Simulation summary

chalcopyrite-type ZnSnSb₂, tin vacancy defect (Vac_Sn), in the growth that favours it most by r2SCAN+rVV10 with HSE06 band edges (remark: further charges may be stable) → ΔEf(q = 0) with the Fermi energy at the VBM 1.35 eV, ΔEf(q = -1) with the Fermi energy at the VBM 2.28 eV, ΔEf(q = -2) with the Fermi energy at the VBM 2.76 eV, ΔEf(q = -3) with the Fermi energy at the VBM 3.37 eV, ΔEf(q = -4) with the Fermi energy at the VBM 4.21 eV
Bi₂Si₃O₉ (space group #176), oxygen vacancy defect (Vac_O), site 6h at 0.06 0.81 0.25, in the growth that favours it most by r2SCAN with HSE06 band edges (remark: further charges may be stable) → ΔEf(q = +2) with the Fermi energy at the VBM -1.17 eV, ΔEf(q = +1) with the Fermi energy at the VBM 1.24 eV, ΔEf(q = 0) with the Fermi energy at the VBM 3.43 eV, ΔEf(q = -1) with the Fermi energy at the VBM 8.08 eV
Cu₂GaAlTe₄ (space group #82), gallium vacancy defect (Vac_Ga), in the growth that favours it most by r2SCAN+rVV10 with HSE06 band edges (remark: further charges may be stable) → ΔEf(q = 0) with the Fermi energy at the VBM 2.16 eV, ΔEf(q = -1) with the Fermi energy at the VBM 2.25 eV, ΔEf(q = -2) with the Fermi energy at the VBM 2.63 eV, ΔEf(q = -3) with the Fermi energy at the VBM 3.37 eV
MgSn₅Te₆ (space group #12), tellurium vacancy defect (Vac_Te), site 8j at 0.24 0.16 0.24, in the growth that favours it most by r2SCAN+rVV10 with HSE06 band edges → ΔEf(q = +2) with the Fermi energy at the VBM 1.48 eV
Ba₂Sn (space group #62), substitutional sodium on the barium site (Na_Ba), site 4c at 0.15 0.25 0.58, in the growth that favours it most by r2SCAN with HSE06 band edges → ΔEf(q = 0) with the Fermi energy at the VBM 0.37 eV, ΔEf(q = -1) with the Fermi energy at the VBM 0.38 eV
Ga2SiSe (space group I-42d), Sn on Ga's site, in the growth that favours it most by r2SCAN with HSE06 band edges → ΔEf(q = +1) with the Fermi energy at the VBM 0.12 eV, ΔEf(q = 0) with the Fermi energy at the VBM 1.52 eV, ΔEf(q = -1) with the Fermi energy at the VBM 3.02 eV
La₂Cu₂O₂TeS (space group #99), substitutional fluorine on the sulfur site (F_S), in the growth that favours it most by r2SCAN with HSE06 band edges → ΔEf(q = +1) with the Fermi energy at the VBM 0.96 eV, ΔEf(q = 0) with the Fermi energy at the VBM 2.59 eV, ΔEf(q = -1) with the Fermi energy at the VBM 3.19 eV
wurtzite AlAs (space group #186), aluminum vacancy defect (Vac_Al), in the growth that favours it most by r2SCAN with HSE06 band edges (remark: further charges may be stable) → ΔEf(q = +3) with the Fermi energy at the VBM 2.03 eV, ΔEf(q = +2) with the Fermi energy at the VBM 2.57 eV, ΔEf(q = +1) with the Fermi energy at the VBM 2.92 eV, ΔEf(q = 0) with the Fermi energy at the VBM 3.37 eV, ΔEf(q = -1) with the Fermi energy at the VBM 3.94 eV, ΔEf(q = -2) with the Fermi energy at the VBM 4.87 eV
orthorhombic ZnSiN₂, zinc vacancy defect (Vac_Zn), in the growth that favours it most by r2SCAN with HSE06 band edges (remark: further charges may be stable) → ΔEf(q = -1) with the Fermi energy at the VBM 6.24 eV, ΔEf(q = -2) with the Fermi energy at the VBM 8.02 eV
chalcopyrite Ga₂AsP, substitutional magnesium on the gallium site (Mg_Ga), in the growth that favours it most by r2SCAN with HSE06 band edges → ΔEf(q = 0) with the Fermi energy at the VBM 1.25 eV, ΔEf(q = -1) with the Fermi energy at the VBM 1.29 eV
BaMoO3(SeO3) (space group P21/c), O vacancy, site 4e at 0.11 0.61 0.0, in the growth that favours it most by r2SCAN with HSE06 band edges (remark: further charges may be stable; From another starting structure this defect rearranged the whole cell, so a lower form exists, its energies are upper limits, and its levels may be wrong) → ΔEf(q = +2) with the Fermi energy at the VBM -2.98 eV, ΔEf(q = +1) with the Fermi energy at the VBM -1.13 eV, ΔEf(q = 0) with the Fermi energy at the VBM 1.32 eV
Cu₂AlBS₄ (space group #82), copper vacancy defect (Vac_Cu), site 2c at 0 0.5 0.25, in the growth that favours it most by r2SCAN with HSE06 band edges → ΔEf(q = 0) with the Fermi energy at the VBM 0.99 eV, ΔEf(q = -1) with the Fermi energy at the VBM 1.18 eV
argutite (GeO₂), substitutional chlorine on the oxygen site (Cl_O), in the growth that favours it most by r2SCAN with HSE06 band edges (remark: further charges may be stable) → ΔEf(q = 0) with the Fermi energy at the VBM 5.02 eV
BaAg₂GeSe₄ (space group #23), substitutional chromium on the germanium site (Cr_Ge), in the growth that favours it most by r2SCAN+rVV10 with HSE06 band edges → ΔEf(q = 0) with the Fermi energy at the VBM 0.85 eV, ΔEf(q = -1) with the Fermi energy at the VBM 1.00 eV, ΔEf(q = -2) with the Fermi energy at the VBM 1.85 eV, ΔEf(q = -3) with the Fermi energy at the VBM 3.10 eV
ScGa₇N₈ (space group #8), substitutional silicon on the gallium site (Si_Ga), site 4b at 0.25 0.25 0.5, in the growth that favours it most by r2SCAN with HSE06 band edges → ΔEf(q = +1) with the Fermi energy at the VBM -2.44 eV, ΔEf(q = 0) with the Fermi energy at the VBM 0.92 eV
MgP2O6 (space group C2/c), Sm on Mg's site, site 4e at 0 0.55 0.25, in the growth that favours it most by r2SCAN with HSE06 band edges (remark: further charges may be stable) → ΔEf(q = +1) with the Fermi energy at the VBM -2.43 eV
KLaTe2 (space group R-3m), N on Te's site, in the growth that favours it most by r2SCAN+rVV10 with HSE06 band edges → ΔEf(q = +2) with the Fermi energy at the VBM 1.80 eV, ΔEf(q = +1) with the Fermi energy at the VBM 1.82 eV, ΔEf(q = 0) with the Fermi energy at the VBM 1.89 eV, ΔEf(q = -1) with the Fermi energy at the VBM 2.25 eV
Pb₄Zr₃TiO₁₂ (space group #1), substitutional aluminum on the zirconium site (Al_Zr), site 1a at 0.14 0.69 0.37, in the growth that favours it most by r2SCAN with HSE06 band edges (remark: further charges may be stable) → ΔEf(q = +3) with the Fermi energy at the VBM -0.19 eV, ΔEf(q = +2) with the Fermi energy at the VBM 0.38 eV, ΔEf(q = +1) with the Fermi energy at the VBM 0.91 eV, ΔEf(q = -1) with the Fermi energy at the VBM 1.95 eV
GeSb₂Te₄ (space group #160), germanium self-interstitial (Geᵢ), in the growth that favours it most by r2SCAN+rVV10 with HSE06 band edges (remark: further charges may be stable) → ΔEf(q = +4) with the Fermi energy at the VBM 1.27 eV, ΔEf(q = +3) with the Fermi energy at the VBM 1.03 eV, ΔEf(q = +2) with the Fermi energy at the VBM 0.77 eV, ΔEf(q = 0) with the Fermi energy at the VBM 1.39 eV
LaSi₂P₆ (space group #36), substitutional nitrogen on the phosphorus site (N_P), site 4a at 0 0.16 0.72, in the growth that favours it most by r2SCAN with HSE06 band edges (remark: further charges may be stable) → ΔEf(q = +1) with the Fermi energy at the VBM 2.05 eV, ΔEf(q = 0) with the Fermi energy at the VBM 1.90 eV
spinel ZnRh₂O₄, substitutional nitrogen on the oxygen site (N_O), in the growth that favours it most by r2SCAN with HSE06 band edges (remark: further charges may be stable) → ΔEf(q = -1) with the Fermi energy at the VBM 3.60 eV
Lu₄Hf₃O₁₂ (space group #2), hafnium self-interstitial (Hfᵢ), in the growth that favours it most by r2SCAN with HSE06 band edges → ΔEf(q = +4) with the Fermi energy at the VBM -12.15 eV, ΔEf(q = +3) with the Fermi energy at the VBM -8.22 eV, ΔEf(q = +2) with the Fermi energy at the VBM -4.22 eV, ΔEf(q = +1) with the Fermi energy at the VBM 0.58 eV, ΔEf(q = 0) with the Fermi energy at the VBM 5.66 eV
Ruddlesden-Popper SrLa2Al2O7 (space group I4/mmm), Tb on La's site, in the growth that favours it most by r2SCAN with HSE06 band edges → ΔEf(q = 0) with the Fermi energy at the VBM 0.10 eV
CsTa₃O₆(SeO₃)₂ (space group #164), substitutional chlorine on the oxygen site (Cl_O), site 6i at 0.49 0.51 0.82, in the growth that favours it most by r2SCAN with HSE06 band edges → ΔEf(q = +1) with the Fermi energy at the VBM -1.22 eV, ΔEf(q = 0) with the Fermi energy at the VBM 1.97 eV, ΔEf(q = -1) with the Fermi energy at the VBM 5.14 eV
CaAgBi (space group P63mc), C on Bi's site, in the growth that favours it most by r2SCAN+rVV10 with HSE06 band edges → ΔEf(q = 0) with the Fermi energy at the VBM 3.26 eV, ΔEf(q = -1) with the Fermi energy at the VBM 3.26 eV
HgCd₂Te₂Se (space group #36), substitutional lithium on the mercury site (Li_Hg), in the growth that favours it most by r2SCAN+rVV10 with HSE06 band edges → ΔEf(q = 0) with the Fermi energy at the VBM 0.74 eV, ΔEf(q = -1) with the Fermi energy at the VBM 0.76 eV
luzonite Ga3AlAs4 (space group P-43m), Si on Al's site, in the growth that favours it most by r2SCAN with HSE06 band edges → ΔEf(q = +1) with the Fermi energy at the VBM -0.49 eV, ΔEf(q = 0) with the Fermi energy at the VBM 1.16 eV, ΔEf(q = -1) with the Fermi energy at the VBM 3.43 eV
HfZr₃O₈ (space group #1), zirconium self-interstitial (Zrᵢ), in the growth that favours it most by r2SCAN with HSE06 band edges (remark: further charges may be stable) → ΔEf(q = +3) with the Fermi energy at the VBM -5.85 eV, ΔEf(q = +2) with the Fermi energy at the VBM -2.49 eV, ΔEf(q = +1) with the Fermi energy at the VBM 1.14 eV, ΔEf(q = 0) with the Fermi energy at the VBM 5.11 eV
chalcostibite-type CuSbSe₂, substitutional fluorine on the selenium site (F_Se), site 4c at 0.38 0.25 0.6, in the growth that favours it most by r2SCAN+rVV10 with HSE06 band edges → ΔEf(q = +1) with the Fermi energy at the VBM 0.65 eV, ΔEf(q = 0) with the Fermi energy at the VBM 1.78 eV, ΔEf(q = -1) with the Fermi energy at the VBM 2.20 eV
WMoSe₄ (space group #187), molybdenum self-interstitial (Moᵢ), in the growth that favours it most by r2SCAN+rVV10 with HSE06 band edges (remark: further charges may be stable) → ΔEf(q = +3) with the Fermi energy at the VBM 2.57 eV, ΔEf(q = +2) with the Fermi energy at the VBM 3.04 eV, ΔEf(q = +1) with the Fermi energy at the VBM 3.54 eV, ΔEf(q = 0) with the Fermi energy at the VBM 4.67 eV
columbite-type MgV2O6 (space group Pbcn), interstitial H, in the growth that favours it most by r2SCAN with HSE06 band edges → ΔEf(q = +1) with the Fermi energy at the VBM -2.08 eV, ΔEf(q = 0) with the Fermi energy at the VBM 0.54 eV, ΔEf(q = -1) with the Fermi energy at the VBM 5.09 eV
SiSeS (space group #12), substitutional nitrogen on the selenium site (N_Se), in the growth that favours it most by r2SCAN+rVV10 with HSE06 band edges (remark: further charges may be stable) → ΔEf(q = 0) with the Fermi energy at the VBM 2.43 eV, ΔEf(q = -1) with the Fermi energy at the VBM 3.85 eV